Zr$_3$Ni$_4$Ge$_2$Te$_2$ (I$\bar{4}$2m, no. 121)
functional: r2SCAN
cell volume (22 atoms): 417.1 Å³
volume per atom: 18.96 Å³

CoNiAgAl$_3$ (I4/mmm, no. 139)
functional: MACE-MPA-0 (machine-learned potential)
cell volume (Z = 4): 318.1 Å³

potassium triniobate (KNb$_3$O$_8$) (Cmcm, no. 63)
functional: LDA
cell volume: 690.2 Å³
number of formula units Z: 4
volume per atom: 14.38 Å³

Pd$_5$HgP (P4/mmm, no. 123)
functional: r2SCAN
cell volume: 109.6 Å³
number of atoms in the cell: 7